DFT results

[SevenNet-0 (machine-learned potential)] B₈N₄As₃P [R3m] (remark: doubtful: it relaxed to a cell whose proportions differ from the given one's by over 8%): unit-cell volume (hexagonal axes, 48 atoms) = 440.3 Å³
[PET-OMat-S (machine-learned potential)] Fe₃Pt₂Co₃ [P4̄m2]: conventional cell volume (8 atoms) = 100.5 Å³
[r²SCAN] Li₅Au₆Ge [Immm]: unit cell volume (24 atoms) = 363.8 Å³
[GGA-PBEsol] CsNaCdSe₂ [I4̄m2]: volume of the conventional unit cell (10 atoms) = 297.3 Å³
[r²SCAN+rVV10] rhodium monotelluride [P6₃/mmc]: unit cell volume = 78.96 Å³, number of atoms in the cell = 4
[r²SCAN] ZrVCSi [R3m]: conventional cell volume (hexagonal axes, Z = 3) = 166.9 Å³
[r²SCAN+D4] In₃AsS₃ [Cm]: cell volume V (Z = 2) = 386.0 Å³
[r²SCAN] Fe₂Pd₄CuPt [Cmmm]: unit-cell volume = 224.8 Å³, number of formula units Z = 2
[r²SCAN] Yb₂Ta₄C₅ [P3̄m1]: volume of the conventional unit cell = 146.5 Å³, number of atoms in the cell = 11
[GGA-PBEsol] YTaGa₂As₂ [F222]: volume of the conventional unit cell (24 atoms) = 427.8 Å³
[r²SCAN] Sr₂MgPt₄Sb₃ [P4̄m2]: unit cell volume = 227.1 Å³, number of formula units Z = 1
[revPBE] ZnSnN2 [P3m1]: unit-cell volume = 58.28 Å³, number of atoms in the cell = 4
[PBE0] LuInO₃ [Ibca]: unit cell volume (80 atoms) = 1085 Å³, volume per atom = 13.56 Å³
[LDA] MoSi₅C₆ [P3m1]: cell volume (12 atoms) = 127.4 Å³
[r²SCAN] LaPdIn4Ga2 [P4/mmm]: unit cell volume = 182.4 Å³, number of formula units Z = 1
[PBEsol+D3(BJ)] Ca₂ZnN₂ [I4/mmm]: conventional cell volume = 151.4 Å³, number of formula units Z = 2
[r²SCAN] FeNiRuAl [F4̄3m]: unit cell volume = 200.3 Å³, number of atoms in the cell = 16
[r²SCAN] Y₆BeI₁₂ [R3̄]: cell volume V (hexagonal axes) = 2228 Å³, number of formula units Z = 3
[GGA-PBEsol] Sr₂SbCl [P4/mmm]: unit cell volume (4 atoms) = 134.1 Å³, volume per atom = 33.52 Å³
[LDA] rutile (titanium dioxide): unit cell volume (6 atoms) = 60.56 Å³
[r²SCAN+rVV10] Sb4Te3 [R-3m]: unit-cell volume (hexagonal axes) = 676.8 Å³, number of atoms in the cell = 21
[HSE] NaLaZr2O6 [Pmn21]: unit-cell volume = 267.5 Å³, number of atoms in the cell = 20
[r²SCAN] CsBi2F7 [Cmmm]: cell volume = 363.8 Å³, number of formula units Z = 2
[r²SCAN] Sc₂O₂Se [P3̄m1]: unit cell volume (5 atoms) = 71.60 Å³
[MACE-MPA-0+D3(BJ) (machine-learned potential)] HfZr₂TiS₈ [Amm2]: unit-cell volume (24 atoms) = 532.4 Å³
[PET-OMat-S (machine-learned potential)] Ta₃NbSn₈ [P422]: conventional cell volume = 274.6 Å³, number of atoms in the cell = 12
[HSE] potassium hypomanganate [I4̄2m]: cell volume (16 atoms) = 298.9 Å³
[AM05] scandium tantalate [C2/m]: unit cell volume (24 atoms) = 326.8 Å³
[LAK] Ga2Al2N3P [P3m1]: unit cell volume = 104.4 Å³, number of formula units Z = 1
[r²SCAN] LaMg₂Rh₂ [I4/mmm]: cell volume = 204.2 Å³, number of atoms in the cell = 10, volume per atom = 20.42 Å³
[GGA-PBEsol] CuCo2O4 [Fd-3m]: unit-cell volume = 513.2 Å³, number of formula units Z = 8
[MACE-MPA-0 (machine-learned potential)] CoRuCu₁₆ [C2/m]: cell volume V (36 atoms) = 436.7 Å³